{"formula": "tetragonal W4NbTa3", "sg": "I4mm, tetragonal", "xc": "PET-OMat-S (machine-learned potential)", "unit cell volume [Å³]": 273.9, "number of formula units Z": 2, "volume per atom [Å³]": 17.12}
{"formula": "B2 RhFe", "sg": "Pm-3m, cubic", "xc": "PBE", "unit cell volume (Z = 1) [Å³]": 27.23, "volume per atom [Å³]": 13.61}
{"formula": "tetragonal BiCaPb2Br2Cl", "sg": "P4/mmm, tetragonal", "xc": "PET-OMAD-S (machine-learned potential)", "unit cell volume [Å³]": 236.7, "number of atoms in the cell": 7}
{"formula": "IrPt", "sg": "Cmmm", "xc": "r2SCAN", "unit cell volume (4 atoms) [Å³]": 60.48}
{"formula": "tetragonal Al2GaCo3", "sg": "P4/mmm, tetragonal", "xc": "LDA", "unit cell volume [Å³]": 66.08, "number of formula units Z": 1, "volume per atom [Å³]": 11.01}
{"formula": "rhombohedral Pt3Mo", "sg": "R-3m, rhombohedral", "xc": "EAM (force field)", "unit cell volume (hexagonal axes, 12 atoms) [Å³]": 182.2}
{"formula": "rhombohedral Sn2VNb4", "sg": "R-3m, rhombohedral", "xc": "r2SCAN", "unit cell volume (hexagonal axes) [Å³]": 388.9, "number of atoms in the cell": 21}
{"formula": "cubic LaSc3B", "sg": "Pm-3m, cubic", "xc": "WC", "unit cell volume [Å³]": 111.1, "number of atoms in the cell": 5}